DFT results

[DFT (r2SCAN)] Fe [Cmcm]: imaginary dielectric function ε2 (interband only) at 0.5 eV = 14, imaginary dielectric function ε2 (interband only) at 0.75 eV = 14, imaginary dielectric function ε2 (interband only) at 1 eV = 14, imaginary dielectric function ε2 (interband only) at 1.25 eV = 14, imaginary dielectric function ε2 (interband only) at 1.5 eV = 16, imaginary dielectric function ε2 (interband only) at 2 eV = 19
[DFT (r2SCAN)] orthorhombic Y5Ge4 [Cmce, orthorhombic], (110)-oriented surface, half a plane of Y termination above Y and Ge: specific surface energy = 1.3 J/m²
[r²SCAN+U] monoclinic Co4BiO8 [C2/m, monoclinic]: magnetisation μ0M = 0.077 T
[HSE06 + spin-orbit coupling] triclinic C16H14CdN6S4 [P-1, triclinic], holes (remark: The holes are so heavy that they may hop rather than move in bands, which the calculation assumes): thermopower at 900 K for a doping level of 1e+18 cm⁻³ = 808 uV/K, thermopower at 900 K for a doping level of 1e+19 cm⁻³ = 610 uV/K, thermopower at 900 K for a doping level of 1e+20 cm⁻³ = 411 uV/K, thermopower at 900 K for a doping level of 1e+21 cm⁻³ = 212 uV/K
[DFT (r2SCAN)] Zn4B6O13 [I-43m]: hull distance = 0.0 meV per atom, cohesive energy = 5.78 eV atom⁻¹, crystallographic density Dx = 4.27 g/cm^3
[hybrid DFT (HSE06)] orthorhombic Al3Ba7O2 [Cmmm, orthorhombic]: atomic volume = 33 Å³ per atom
[r²SCAN + spin-orbit coupling] orthorhombic Ni2CoV [Amm2, orthorhombic]: Co orbital moment for magnetization along the b axis = 0.046 Bohr magnetons, Co orbital moment for magnetization along the a axis = 0.046 Bohr magnetons
[HISS] triclinic SnAgFrCl5F [P1, triclinic] (remark: doubtful): hole effective mass (harmonic mean over directions) = 5.760 m0
[OFR2] tetragonal magnesium fluorozirconate (MgZrF6) [P4/mmm, tetragonal]: heat of formation = -3.4 eV atom⁻¹
[r²SCAN + spin-orbit coupling] orthorhombic CrV5 [Cmmm, orthorhombic]: local orbital moment on Cr for spin quantisation along the c axis = -0.008 Bohr magnetons
[DFT-LDA] Mg2Pb3S3Se2 [R-3m]: calculated smallest valence-to-conduction band gap at the same k-point = 0.582 eV
[MS-B86bl] cubic manganese(II) hexafluorotitanate (MnTiF6) [Fm-3m, cubic], under uniaxial strain of +2% in the [111] direction: atomic volume = 16 Å³ per atom
[PBEsol+DMFT at 600 K with a fixed double counting] tetragonal Fe4Nb4TaSi4 [I4/m, tetragonal], double counting: fixed, bands: pbesol, kelvin: 600: DMFT magnetic-ion character of the band-edge states (lesser of the two edge values, 0 if there is no gap or a broad band defines it) = 0.00 %
[PET-OMat, harmonic, on a structure that the potential relaxed and DFT didn't] orthorhombic RuBa3O5 [Pnnm, orthorhombic]: lowest Γ-point optical phonon frequency from a machine-learned potential (negative if imaginary) = 50 cm-1, MLIP highest zone-center phonon frequency without the non-analytical correction = 506 cm-1, lowest vibrational wavenumber among modes that double the unit cell (machine-learned force field, negative when imaginary) = 30 cm-1, MLIP minimum phonon frequency ω_min (negative if imaginary, otherwise 0) = 0 cm-1, maximum phonon frequency (machine-learning potential) = 585 cm-1, average phonon frequency from a machine-learning interatomic potential = 233 cm-1
[DFT (r2SCAN)] Sc3Zn3O [Fd-3m], (331) surface: specific surface energy = 1.6 J/m²
[DFT (r2SCAN)] orthorhombic WHfO4 [Cmmm, orthorhombic], (100)-oriented surface: specific surface energy = 1.4 J/m²
[r²SCAN+rVV10 shifted to the HSE06 gap] monoclinic C10H10Br2N6O2Zn [P2_1/m, monoclinic]: refractive index for 589 nm light polarised parallel to the b-axis = 1.75, 589 nm refractive index along an indicatrix axis inclined at 22° to a = 1.80, n(589 nm) at 38° from c = 2.04
[DFT (r2SCAN)] rhombohedral KBOC (K3B6O10Cl) [R3m, rhombohedral], 600 K: median vg (heat carriers) = 2.3 km s⁻¹
[r²SCAN with HSE06 band edges] Mg2Zn3SeS4 [I-4m2], F on S's site, site 4f at 0 0.5 0.64, in the growth that favours it most: formation energy at the VBM for charge state +1 = -0.73 eV, formation energy at the VBM for charge state 0 = 2.45 eV, formation energy at the VBM for charge state -1 = 4.87 eV
[r²SCAN+rVV10 shifted to the HSE06 gap] triclinic C14H14OSe [P-1, triclinic]: 589 nm refractive index along an indicatrix axis inclined at 27° to a = 1.76, n(589 nm) at 12° from c = 1.84, index of refraction at 26° to the b-axis for a wavelength of 589 nm = 2.02
[DFT (r2SCAN)] InZr2N MAX phase, (0001)-oriented surface, In termination above Zr: electron work function = 4.0 eV
[DFT (r2SCAN)] CoNi9Ga2 [P4/mmm]: single-crystal elastic constant C11 = 286 GPa, single-crystal elastic constant C12 = 173 GPa, single-crystal elastic constant C13 = 166 GPa, single-crystal elastic constant C33 = 288 GPa, single-crystal elastic constant C44 = 137 GPa, single-crystal elastic constant C66 = 143 GPa
[r²SCAN and r²SCAN+rVV10] monoclinic In4SiS4 [Cc, monoclinic] (remark: signs depend on the cell's orientation): clamped-ion electro-optic coefficient r11 = -1.12 pm/V, clamped-ion electro-optic coefficient r31 = -0.31 pm/V, clamped-ion electro-optic coefficient r33 = -1.24 pm/V, clamped-ion electro-optic coefficient r21 = 0.07 pm/V, clamped-ion electro-optic coefficient r53 = -0.27 pm/V, clamped-ion electro-optic coefficient r42 = 0.25 pm/V
[r²SCAN+rVV10] Cu2HgGeTe2Se2 [C2]: atomic volume = 25 Å³ per atom
[DFT (r2SCAN)] orthorhombic In4Pd2Tm5 [Pbam, orthorhombic]: atomic volume = 23 Å³ per atom
[DFT (PBEsol)] triclinic Y2C2Se [P-1, triclinic], Zr substitutional on Y (ZrY), 1 out of 12: a-axis lattice constant = 3.924 angstrom, unit-cell edge length b = 6.696 angstrom, length of lattice vector c = 7.053 angstrom, mean separation between the doped site and its nearest neighbour (NN) = 2.116 angstrom, relative change in mean atomic volume = -1.591 %
[DFT (r2SCAN)] tetragonal Ga2ZnCuLa [I-4m2, tetragonal]: ρλ figure of merit for c-axis transport = 11.44 10⁻¹⁶ Ω m²
[DFT (r2SCAN)] orthorhombic Mo5W7 [Cmmm, orthorhombic], neutral vacancy on the W sublattice (VW) (site 3 of 3), periodic cell with 24 atoms: average nearest-neighbor outward relaxation at the defect site = -0.018 angstrom, maximum host-atom displacement Δr_max = 0.038 angstrom
[hybrid DFT (HSE06)] Ba2CoRuO6 [C2/m]: high-frequency dielectric constant = 5.95, refractive index n = 2.44, n_max − n_min = 0.410, R (below Eg) = 0.175, high-frequency polarizability α∞ = 19.8 Å³ per formula unit
[DFT (r2SCAN)] cubic Rh5PtTe8 [F-43m, cubic]: single-crystal elastic constant C11 = 122 GPa, single-crystal elastic constant C12 = 92.9 GPa, single-crystal elastic constant C44 = 30.4 GPa
[r²SCAN+rVV10] monoclinic arsenic(II) sulfide (AsS) [C2/m, monoclinic]: conduction-band effective mass = 0.34 m0
[DFT (r2SCAN)] KInO2 [R-3m]: lowest E_f (antisite pair) = 3.64 eV